[r2SCAN+rVV10 shifted to the HSE06 gap] monoclinic C10H6Br2Cl2CuF2N2 (P2_1/c): index of refraction at 589 nm for light polarized 41° from the c-axis = 1.70, n (E ∥ b, λ = 589 nm) = 1.87, index of refraction at 27° to the a-axis for a wavelength of 589 nm = 1.97
[r2SCAN+rVV10 shifted to the HSE06 gap] V2MoO8 (Cm): index of refraction at 589 nm for light polarized 10° from the c-axis = 2.38, n (E ∥ b, λ = 589 nm) = 2.54, index of refraction at 10° to the a-axis for a wavelength of 589 nm = 2.63
[r2SCAN+rVV10 shifted to the HSE06 gap] rhombohedral KNa2AsBr6 (R3): ordinary refractive index at 589 nm = 2.09, index of refraction along c at a wavelength of 589 nm = 2.10
[r2SCAN+rVV10 shifted to the HSE06 gap] monoclinic C9H6OS (Pc): index of refraction at 27° to the a-axis for a wavelength of 589 nm = 1.65, index of refraction at 589 nm for light polarized 32° from the c-axis = 2.12, n (E ∥ b, λ = 589 nm) = 2.41